Computed values

Within r²SCAN, Cs3La(N3)6 (P-1) is found to have an effective electron mass at 11° to the [1−10] direction of 21 mₑ and an effective electron mass at 8° to the [11−1] direction of 40 mₑ.
RbReO3S (P21/c) was studied in r²SCAN, where its electron m* at 14° relative to the c axis equals 4.0 mₑ, its m_e* at 14° from the (100) plane normal equals 4.5 mₑ and its electron effective mass along b equals 21 mₑ.
CsTlCu2I4 (I222) was studied in r2SCAN+rVV10, where its m_e* along c equals 1.6 mₑ, its conduction-band effective mass along a equals 1.9 mₑ and its electron effective mass along b equals 4.4 mₑ.
C8H12ClN3O (P-1) was studied in r2SCAN+rVV10, where its electron effective mass at 10° from the a axis equals 3.0 mₑ, its effective electron mass at 2° to the [011] direction equals 14 mₑ and its effective electron mass at 23° to the [01−1] direction equals 17 mₑ.
Within r²SCAN, CuZn2F6 (P42/mnm) is found to have a conduction-band effective mass parallel to the ab plane of 23 mₑ.
CsSrSbCl6 (P312) was studied in r2SCAN+rVV10, where its conduction-band effective mass parallel to the ab plane equals 1.5 mₑ and its m_e* along c equals 1.1 mₑ.
Within r2SCAN+rVV10, NaSrInAs2 (C2/m) is found to have an electron effective mass along b of 0.093 mₑ, an electron effective mass at 16° from the normal to the ab plane of 0.12 mₑ and an electron effective mass at 16° from the a axis of 0.17 mₑ.
Li4Y3VO8 (C2) was studied in r2SCAN+U, where its m_e* at 2° from the (100) plane normal equals 20 mₑ and its electron effective mass along b equals 50 mₑ.
TlCu2TaS4 (Ama2) was studied in r²SCAN, where its conduction-band effective mass along a equals 0.99 mₑ, its electron effective mass along b equals 1.1 mₑ and its m_e* along c equals 2.8 mₑ.
Within r2SCAN+rVV10, ReTe2 (rhenium ditelluride) (P-1) is found to have an effective electron mass at 8° to the [110] direction of 0.63 mₑ, an effective electron mass at 9° to the [1−10] direction of 1.3 mₑ and an electron effective mass at 12° from the normal to the ab plane of 2.1 mₑ.
Within r2SCAN+rVV10, C20H24N6NiO4 (P-1) is found to have an electron effective mass at 13° from the normal to the ac plane of 5.3 mₑ, an electron m* at 16° relative to the c axis of 20 mₑ and a m_e* at 18° from the (100) plane normal of 47 mₑ.
Within r2SCAN+rVV10, FrTlI2 (R-3m) is found to have a conduction-band effective mass parallel to the ab plane of 0.36 mₑ and a m_e* along c of 0.85 mₑ.
Within r2SCAN+U, Mn3Cr3O8 (C2/m) is found to have a m_e* along c of 1.4 mₑ, an electron effective mass along b of 1.8 mₑ and an effective mass of electrons normal to the (100) plane of 9.3 mₑ.
FeAmTeO6 (P-31c) was studied in r2SCAN+U, where its conduction-band effective mass parallel to the ab plane equals 13 mₑ and its m_e* along c equals 11 mₑ.
Ca2CoHfO6 (P21/c) was studied in r2SCAN+U, where its electron effective mass at 6° from the normal to the ab plane equals 1.2 mₑ, its electron effective mass at 6° from the a axis equals 4.7 mₑ and its electron effective mass along b equals 11 mₑ.
Within r2SCAN+U, BaMnF6 (R-3m) is found to have a conduction-band effective mass parallel to the ab plane of 4.0 mₑ and a m_e* along c of 3.3 mₑ.